Computed values

PET-OMat-S (machine-learned potential) gives AgRhRu2 (#156) a shear modulus (Hill average) of 92.55 GPa, a Young's modulus (Hill average) of 240.0 GPa, an elastic constant C11 of 388.4 GPa, an elastic constant C12 of 149.8 GPa, an elastic constant C13 of 97.75 GPa and an elastic constant C33 of 320.3 GPa.

PET-OMAD-S (machine-learned potential) predicts that half-Heusler BiCuMg has a shear modulus (Hill average) of 30.05 GPa, a Young's modulus (Hill average) of 77.07 GPa, an elastic constant C11 of 93.06 GPa, an elastic constant C12 of 41.91 GPa, an elastic constant C44 of 33.48 GPa and a Poisson's ratio (Hill average) of 0.282.

PET-OMat-S (machine-learned potential) predicts that RuPdGe (#216) has a shear modulus (Hill average) of 53.64 GPa, a Young's modulus (Hill average) of 145.7 GPa, an elastic constant C11 of 238.8 GPa, an elastic constant C12 of 161.8 GPa, an elastic constant C13 of 113.5 GPa and an elastic constant C33 of 287.9 GPa.

LDA gives rock-salt RbBr (Fm-3m) a shear modulus (Hill average) of 8.43 GPa, a Young's modulus (Hill average) of 21.86 GPa, an elastic constant C11 of 45.90 GPa, an elastic constant C12 of 3.83 GPa and an elastic constant C44 of 4.07 GPa. In the lab, it shows a shear modulus of 6.35 GPa (rock salt, single crystal, 300 K, Hill average of measured single-crystal constants, ultrasonic pulse), a Young's modulus of 16.71 GPa (NaCl structure, polycrystal, 298 K, Voigt-Reuss-Hill average of single-crystal constants, from single-crystal elastic constants), a C11 of 31.52 GPa (cubic, single crystal, 300 K), a C12 of 4.8 GPa (single crystal) and a C44 of 3.83 GPa (rocksalt).